DFT results

Crystal & Space group & System & Method & Result & experimental value \\
\hline
FeNiSi & No. 62 & spin-paired calculation & r²SCAN & ΔE_f -0.19 eV per atom & - \\
LaNiGe₂ & No. 63 & - & r²SCAN & magnetic moment per atom 0.00 μ_B/atom & - \\
ordered Ba₀.₅Sr₀.₅ZrO₃ & No. 44 & - & GGA-PBEsol & calculated band gap E_g 3.49 eV & - \\
BaMnS2 & P4/nmm & - & r²SCAN+rVV10 & largest local moment 4.00 Bohr magnetons; magnetisation μ_0M 0.00 T; energy of the lowest non-ferromagnetic order relative to the ferromagnetic state -148 meV per magnetic atom & - \\
Sr2HgWO6 & Fm-3m & - & HSE & V/N 14.4 Å³ per atom & - \\
zinc-blende boron phosphide & - & -3% equibiaxial strain in (111) & WC & conduction-band effective mass 0.34 m₀ & unstrained BP (zincblende, F-43m): electron mass 0.67 m_e (300 K) \\
VMnB₄ & No. 191 & - & r²SCAN & largest local moment 2.60 Bohr magnetons; magnetisation μ_0M 0.55 T; modulus of the electron spin polarization P(E_F) 45 %; energy of the lowest non-ferromagnetic order relative to the ferromagnetic state 23 meV per magnetic atom & - \\
CrVF5 & C2/c & - & r²SCAN+U & theoretical density 3.59 g/cc; energy above the convex hull of competing phases 50 meV/atom & - \\
CaGaGe & No. 194 & - & r²SCAN & theoretical density 4.56 g/cc; energy above the convex hull of competing phases -22 meV/atom; cohesive energy 3.55 eV per atom; total DOS at the Fermi energy 0.24 per eV per atom & - \\
TlAlO₂ & No. 46 & - & r²SCAN & theoretical density 7.31 g/cc; energy above the convex hull of competing phases -9 meV/atom; cohesive energy 5.17 eV per atom & - \\
PbMgSeTe & No. 160 & - & GGA-PBEsol & hole eff. mass (directional harmonic avg.) 0.274 m₀ & - \\
K₆BeMoO₃F₈ & No. 156 & - & r²SCAN & V/N 16.8 Å³ per atom & - \\
Sc₃ReAu₂ & No. 164 & - & r²SCAN & V/N 18.4 Å³ per atom & - \\
Na₄WO₅ & No. 2 & - & HSE06, of the electrons alone, at long wavelengths & birefringence 0.078; refractive index (RI) 1.739 & - \\
Y₂Rh₅Zn₂ & No. 166 & - & r²SCAN & V/N 16.9 Å³ per atom & - \\
iron(II) oxide & No. 87 & - & r²SCAN+U & theoretical density 2.89 g/cc; energy above the convex hull of competing phases 181 meV/atom & FeO (wüstite, Fm-3m): density 5.7 g/cm³ \\
SiH2 & Pnma & - & r²SCAN+rVV10 & V/N 12.9 Å³ per atom & - \\
GdCo₂Ni₄Si₄ & No. 12 & - & r²SCAN & bulk modulus B_0 172 GPa & - \\
NiMn2O6 & P-31m & - & r²SCAN+U & theoretical density 4.49 g/cc; energy above the convex hull of competing phases 131 meV/atom & - \\
ordered Hf₀.₅Zr₀.₅H & No. 47 & - & r²SCAN & theoretical density 8.85 g/cc; energy above the convex hull of competing phases 8 meV/atom; cohesive energy 4.65 eV per atom; total DOS at the Fermi energy 0.38 per eV per atom & - \\
Na₁₁Hg₂Cd₂ & No. 35 & - & r²SCAN & α_sol (flat surface) 17 %; plasmonic quality factor −ε_1/ε_2 at 555 nm 2.94; reflectance (555 nm) 80 %; T_vis (daylight, 10 nm thick film) 63 %; reflectance contrast between polarisations at 555 nm 16 points; ratio of the second-largest to the largest principal plasma energy 0.56 & - \\
SrSiS₃ & No. 19 & - & r²SCAN+rVV10 & theoretical density 2.98 g/cc; energy above the convex hull of competing phases 17 meV/atom; cohesive energy 4.69 eV per atom & - \\
HfGe2Te5 & Cmcm & - & r²SCAN+rVV10 & conduction-band effective mass 0.68 m₀ & - \\
Mg₂Ir₃As & No. 194 & - & GGA-PBEsol & ΔE_f -0.32 eV per atom & - \\